DFT results

formula; space group; case; method; result
Be2SbO2; P21/c; -; r²SCAN+rVV10; ΔEf -2.2 eV atom⁻¹
trigonal scandium indium gallium nitride ScInGaN₃; P3m1; (0001)-plane biaxial strain: +1.5%; GGA-PBEsol; bulk modulus B 184 GPa
rhombohedral Li₃O(N₃); R3m; -; r²SCANh; calculated band gap Eg 4.7 eV
orthorhombic intermetallic Li₄Ag₂In; Fmm2; -; GGA-PBEsol; "density 4.81 g cm⁻³; Fermi-level density of states 0.28 per eV per atom"
tetragonal intermetallic Li₂PtGa; P4₂/mmc; -; r2SCAN meta-GGA; ΔEf -0.7 eV atom⁻¹
lonsdaleite Si(0001) surface; -; H-terminated 9.5 Å slab; HSE06 hybrid DFT; surface ionization potential 5.0 eV
monoclinic iridium telluride IrTe₂; C2/m; -; phonons alone in r²SCAN, at 300 K; mean free path of conduction electrons at room temperature with the r2SCAN meta-GGA 19.9 nm
hexagonal sodium rhodium silicide Na₃RhSi; P-6m2; -; r²SCAN, for the best-conducting or the mean polarisation; lowest plasmon resonance energy (max-conductivity or avg. polarization) 7.15 eV
hexagonal titanium vanadium tin boride Ti₂VSnB₄; P-6m2; -; r2SCAN meta-GGA; net spin moment 0.0 Bohr magnetons per atom
trigonal Y₂O₂Se; P-3m1; -; r2SCAN meta-GGA; cell volume per atom 17 Å³/atom
rocksalt YS; Fm-3m; under uniaxial strain of +2% in the [110] direction; PET-OMat-S (machine-learned potential); "strain energy Es 0.876 meV atom⁻¹; axial stress under uniaxial loading (tensile positive) 0.795 GPa"
RbMgI2Br; P4/mbm; -; HSE06 hybrid DFT; calculated minimum direct energy gap 2.71 eV